{"formula": "cubic InP (110)/orthorhombic Y3TaO7 (100) interface", "xc": "r2SCAN+rVV10 with HSE06 band edges", "VBM of InP relative to Y3TaO7 [eV]": 1.99, "CBM of InP relative to Y3TaO7 [eV]": -1.69}